HISS gives Co2AlSi (space group Fm-3m) a unit-cell volume (16 atoms) of 170.4 Å³ and a volume per atom of 10.65 Å³.
r2SCAN meta-GGA predicts that Gd2RuH6 (space group Fm-3m) has a conventional cell volume of 373.0 Å³, a number of formula units Z of 4 and a volume per atom of 10.36 Å³.
DFT (PBEsol) gives Fe4PbAs (space group P4mm) a unit cell volume of 88.33 Å³ and a number of formula units Z of 1.
DFT (PBEsol) gives VN (space group Fm-3m) a cell volume (Z = 4) of 67.60 Å³ and a volume per atom of 8.450 Å³.
r2SCAN meta-GGA predicts that CsTi12Mo3C12O6 (space group P-62m) has a volume of the unit cell (Z = 1) of 409.7 Å³ and a volume per atom of 12.05 Å³.
r2SCAN+rVV10 predicts that CsMgSiTe3 (space group P2_1/c) has a unit cell volume (Z = 4) of 888.7 Å³.
rev-vdW-DF2 predicts that GaBNAs (space group P-6m2) has a unit cell volume of 65.29 Å³ and a number of atoms in the cell of 4.
r2SCAN+rVV10 predicts that Ba3Pt2Sb3 (space group Cmcm) has a unit cell volume of 959.4 Å³, a number of atoms in the cell of 32 and a volume per atom of 29.98 Å³.
OFR2 gives Na2CaGe (space group Fm-3m) a unit cell volume of 368.2 Å³ and a number of atoms in the cell of 16.
HSE06 hybrid DFT gives Cs3AuC4 (space group Pmmm) a unit cell volume of 259.1 Å³ and a number of formula units Z of 1.
vdW-DF-C09 gives C6H9AlF3NO (space group P2_1/c) a unit cell volume (Z = 4) of 774.5 Å³.
r2SCAN+rVV10 gives CaPt2Ge (space group P63/mmc) a cell volume of 154.1 Å³ and a number of formula units Z of 2.
DFT (PBE) predicts that KBiNb2O6 (space group P4/mmm) has a unit cell volume (10 atoms) of 132.9 Å³.
DFT (PBEsol) gives RbCdBr3 (space group Pm-3m) a unit cell volume of 162.8 Å³ and a number of formula units Z of 1.
PET-OMAD-S (machine-learned potential) gives InAlPSb (space group Pmc2_1) a unit cell volume of 214.3 Å³ and a number of formula units Z of 2.
r2SCAN meta-GGA predicts that LaScHfO5 (space group C2/m) has a unit cell volume (32 atoms) of 433.9 Å³.